r²SCAN gives Co1 Sn4 (No. 123) a bulk modulus of 69 GPa.
r²SCAN gives Ga1 Ge1 La1 Rh2 (No. 107) a bulk modulus of 119 GPa.
PET-OMAD-S (machine-learned potential) predicts that Cd3 Li1 Pt4 (No. 139) has a bulk modulus of 146 GPa.
r²SCAN gives Ba2Zr3O8 (C2/m) a bulk modulus of 108 GPa.